First-principles data

crystal & space group & system & functional & remark & near-Fermi-level density of states (DOS, window half-width ≈ 0.4 eV) [states/eV per atom] \\
\hline
Sc$_{4}$BiAs$_{2}$ & No. 11 & neutral V$_{\mathrm{Sc}}$ (3-fold site), 28-atom cell & HSE06 & - & 0.397 \\
Ba2SrFe3O9 & P-3m1 & - & r2SCAN & doubtful: the cell's symmetry or starting geometry may have kept it from a lower structure & 0.158 \\